CaAu₃Ge (P4/nmm, no. 129) was studied in DFT-r2SCAN, where its ρλ figure of merit along the worst transport axis equals 16.9 ×10⁻¹⁶ Ω m². Within DFT-r2SCAN, Sc3Ga5 (Cmcm) is found to have a ρλ figure of merit along the worst transport axis of 24.5 ×10⁻¹⁶ Ω m². Li2BaAl2Ge2 (R-3m) was studied in DFT-r2SCAN, where its ρλ figure of merit along the worst transport axis equals 107 ×10⁻¹⁶ Ω m². YRuAl₁₁ (C2/m, no. 12) was studied in DFT-r2SCAN, where its ρλ figure of merit along the worst transport axis equals 20.1 ×10⁻¹⁶ Ω m². Within r2SCAN+rVV10, LaIrSb (I41md) is found to have a ρλ figure of merit along the worst transport axis of 41.2 ×10⁻¹⁶ Ω m². Within DFT-r2SCAN, Ag₅S (Cmmm, no. 65) is found to have a ρλ figure of merit along the worst transport axis of 25.4 ×10⁻¹⁶ Ω m². Within DFT-r2SCAN, SrYRu₂Si₂ (P4mm, no. 99) is found to have a ρλ figure of merit along the worst transport axis of 22.9 ×10⁻¹⁶ Ω m². Within DFT-r2SCAN, TbIr₂Si₂ (P4/nmm, no. 129) is found to have a ρλ figure of merit along the worst transport axis of 39.3 ×10⁻¹⁶ Ω m². Within DFT-r2SCAN, CaLa2Pd (Cmcm) is found to have a ρλ figure of merit along the worst transport axis of 34.8 ×10⁻¹⁶ Ω m² and a transport spin polarization Pt of 3 %. Mn₃C₂ (R3̄c, no. 167) was studied in DFT-r2SCAN, where its ρλ figure of merit along the worst transport axis equals 25.1 ×10⁻¹⁶ Ω m² and its transport spin polarization Pt equals 18 %. Within r2SCAN+rVV10, ZrTi₄Te₈ (R3̄m, no. 166) is found to have a ρλ figure of merit along the worst transport axis of 47.2 ×10⁻¹⁶ Ω m² and a transport spin polarization Pt of -27 %. Within DFT-r2SCAN, W5RhIr6 (Immm) is found to have a ρλ figure of merit along the worst transport axis of 18.2 ×10⁻¹⁶ Ω m². Mg₁₄NiSn (P6̄m2, no. 187) was studied in DFT-r2SCAN, where its ρλ figure of merit along the worst transport axis equals 19.6 ×10⁻¹⁶ Ω m². Y₃Sc₂Cu₃ (Immm, no. 71) was studied in DFT-r2SCAN, where its ρλ figure of merit along the worst transport axis equals 22.8 ×10⁻¹⁶ Ω m². Ca₃MgIn₁₂ (P4/mmm, no. 123) was studied in DFT-r2SCAN, where its ρλ figure of merit along the worst transport axis equals 17.3 ×10⁻¹⁶ Ω m². MnAu₃ (Pmmn, no. 59) was studied in DFT-r2SCAN, where its ρλ figure of merit along the worst transport axis equals 11.7 ×10⁻¹⁶ Ω m² and its transport spin polarization Pt equals 38 %. Within DFT-r2SCAN, Sr₂NiSn₂ (C2/m, no. 12) is found to have a ρλ figure of merit along the worst transport axis of 45.0 ×10⁻¹⁶ Ω m². Within DFT-r2SCAN, Cu₂PdSnSe₄ (I4̄2m, no. 121) is found to have a ρλ figure of merit along the worst transport axis of 19.4 ×10⁻¹⁶ Ω m². Within DFT-r2SCAN, RbSrRu₂O₈ (C2/m, no. 12) is found to have a ρλ figure of merit along the worst transport axis of 175 ×10⁻¹⁶ Ω m² and a transport spin polarization Pt of 100 %. Within r2SCAN+U, ZnCoIrO₆ (P3̄1c, no. 163) is found to have a ρλ figure of merit along the worst transport axis of 59.5 ×10⁻¹⁶ Ω m². MgNiIn₅ (P4/mmm, no. 123) was studied in DFT-r2SCAN, where its ρλ figure of merit along the worst transport axis equals 10.6 ×10⁻¹⁶ Ω m². Cu3Ir3S8 (R-3m) was studied in DFT-r2SCAN, where its ρλ figure of merit along the worst transport axis equals 42.3 ×10⁻¹⁶ Ω m². La₂Pd₃PtAl₄ (P4̄m2, no. 115) was studied in DFT-r2SCAN, where its ρλ figure of merit along the worst transport axis equals 33.5 ×10⁻¹⁶ Ω m². Within DFT-r2SCAN, BaGaN (C2/m, no. 12) is found to have a ρλ figure of merit along the worst transport axis of 227 ×10⁻¹⁶ Ω m². Within DFT-r2SCAN, RhTi6S12 (C2/m) is found to have a ρλ figure of merit along the worst transport axis of 66.5 ×10⁻¹⁶ Ω m². Pd₂AuAl₂ (Cmc2₁, no. 36) was studied in DFT-r2SCAN, where its ρλ figure of merit along the worst transport axis equals 16.5 ×10⁻¹⁶ Ω m². Within DFT-r2SCAN, La₄IrPtAu₂ (P2/m, no. 10) is found to have a ρλ figure of merit along the worst transport axis of 22.4 ×10⁻¹⁶ Ω m². Within DFT-r2SCAN, CoBiSb (Pmn21) is found to have a ρλ figure of merit along the worst transport axis of 44.8 ×10⁻¹⁶ Ω m². BaSrCuTe₃ (Cmcm, no. 63) was studied in r2SCAN+rVV10, where its ρλ figure of merit along the worst transport axis equals 156 ×10⁻¹⁶ Ω m². Within DFT-r2SCAN, Ca₂IrPdN (P4/mmm, no. 123) is found to have a ρλ figure of merit along the worst transport axis of 39.2 ×10⁻¹⁶ Ω m². Within DFT-r2SCAN, Sc₄SbN₃ (P6₃/mmc, no. 194) is found to have a ρλ figure of merit along the worst transport axis of 28.4 ×10⁻¹⁶ Ω m². ScZrZn3 (Cmcm) was studied in DFT-r2SCAN, where its ρλ figure of merit along the worst transport axis equals 41.2 ×10⁻¹⁶ Ω m².